DFT results

| formula | symmetry | functional | minimum Mg–Ru interatomic distance [Å] | Mg–Mg nearest-neighbor distance [Å] |
|---|---|---|---|---|
| Mg₅Ru intermetallic | C2/m | r2SCAN meta-GGA | 2.69 | 2.94 |